Computed values

We ran DFT-r2SCAN on Li₃CuO₂F₂ in Cmmm, #65 and found that its me* is 2.90 m_0.
We ran DFT-HSE06 on TmTh2Pt2AgSn3 in Imm2 (remark: 4f levels left out) and found that its calculated bandgap energy is 0.5 eV.